## SrCa3Zn2P4 (Amm2)
PET-MAD-S 1.6 (machine-learned potential) results
unit cell volume: 535.8 Å³
number of formula units Z: 2

## Mn4Bi3 (C2/m, monoclinic)
r2SCAN results
remark: doubtful
unit cell volume (Z = 4): 645.6 Å³

## Sr2HfSnO6 (C2/m, monoclinic)
r2SCAN results
conventional cell volume: 269.1 Å³
number of formula units Z: 2

## Gd2OSe2 (Pnma)
r2SCAN results
volume of the conventional unit cell (Z = 4): 454.2 Å³
volume per atom: 22.71 Å³